Compound  Space group  Case  Functional  CBM depth below vacuum [eV]
LiK5Sb2(11-20) surface  R-3m  film thickness 11.9 Å  r2SCAN meta-GGA  2.17